Simulation summary

[DFT-r2SCAN] ScMgCoPt in F-43m: net magnetic moment = 0.00 μB/atom